Simulation summary

1. CsYSe₂ in P3̄m1: MS0 conventional cell volume (4 atoms) 133.4 Å³, volume per atom 33.36 Å³
2. SiH₂F₂ in P2₁/c: r2SCAN+D3 conventional cell volume 262.8 Å³, number of atoms in the cell 20
3. AcBi₂O₄Cl in P4/mmm: r²SCAN conventional cell volume 148.7 Å³, number of atoms in the cell 8
4. ScRhIn5 in P4/mmm: PET-OMAD-S (machine-learned potential) conventional cell volume (Z = 1) 149.1 Å³
5. paraelectric LiTaO₃: HSE conventional cell volume (hexagonal axes) 317.2 Å³, number of atoms in the cell 30
6. Ti₂Pd₂Pt in Cmcm: r2SCAN+rVV10 conventional cell volume 304.0 Å³, number of formula units Z 4
7. Bi₂V₃(PO₄)₆ in P1: r2SCAN+U conventional cell volume 457.8 Å³, number of formula units Z 1
8. Zn₂OH(OH) in Pmn2₁: r²SCAN conventional cell volume (12 atoms) 127.6 Å³
9. Ta₂O₅ in I4̄m2: r²SCAN conventional cell volume 388.9 Å³, number of atoms in the cell 28
10. Ba₂Zn₂BrF₇ in P2₁/m: r²SCAN conventional cell volume (24 atoms) 390.5 Å³, volume per atom 16.27 Å³
11. In₃Au₄Sn in Im3̄m: GGA-PBEsol conventional cell volume (16 atoms) 326.8 Å³
12. tetragonal LaBiOS₂: r2SCANh conventional cell volume 230.0 Å³, number of formula units Z 2, volume per atom 23.00 Å³
13. CuReO4 in P3121: r2SCAN+U conventional cell volume 304.2 Å³, number of formula units Z 3, volume per atom 16.90 Å³
14. bcc Mo: GGA-PBEsol conventional cell volume (2 atoms) 30.64 Å³
15. Ti₃Mo₂Co in P4/mmm: r²SCAN conventional cell volume (Z = 1) 89.58 Å³
16. C2H8FN4O4P in Cc: rVV10 conventional cell volume 746.9 Å³, number of formula units Z 4
17. BiSbSTe₂ in C2/m: PBE+D3(BJ) conventional cell volume (20 atoms) 593.1 Å³
18. AgScV2O7 in P21/c: HSE conventional cell volume (44 atoms) 670.6 Å³
19. DyNiSb in F4̄3m: r2SCAN+D4 conventional cell volume 248.8 Å³, number of formula units Z 4, volume per atom 20.73 Å³
20. Ti6Bi2O in C2/m: HSE conventional cell volume (Z = 2) 308.7 Å³
21. CaLa₃Sb₄ in Pm3̄m: r2SCAN+rVV10 conventional cell volume (8 atoms) 274.5 Å³
22. Zn₃SeS₂ in Imm2: r²SCAN conventional cell volume (12 atoms) 246.8 Å³
23. InHf3S6 in P-31m: r²SCAN conventional cell volume 265.1 Å³, number of atoms in the cell 10
24. MgIr₂Sn₂ in Pmmn: PET-MAD-S 1.6 (machine-learned potential) conventional cell volume (Z = 2) 188.2 Å³
25. AgAl in P3m1: GGA-PBE conventional cell volume (Z = 2) 68.71 Å³, volume per atom 17.18 Å³
26. SnI₂Cl₄ in Pca2₁: r2SCAN+rVV10 conventional cell volume 1007 Å³, number of atoms in the cell 28
27. ScCu₂ in I4/mmm: GGA-PBE conventional cell volume 90.98 Å³, number of formula units Z 2
28. SnO₂ in P6₂22: GGA-PBEsol conventional cell volume (Z = 3) 203.6 Å³
29. ordered In₀.₇₅Al₀.₂₅N in P3m1: GFN1-xTB (tight binding) conventional cell volume (8 atoms) 129.0 Å³
30. Nb4AsP3 in Fdd2: PET-OMAD-S (machine-learned potential) conventional cell volume (64 atoms) 1023 Å³, volume per atom 15.98 Å³
31. Co in I4/mmm: CHGNet 0.3.0 (machine-learned potential) conventional cell volume (2 atoms) 21.97 Å³
32. ordered Rb₀.₅Li₀.₅S in P3m1: GGA-PBE conventional cell volume (16 atoms) 441.0 Å³, volume per atom 27.56 Å³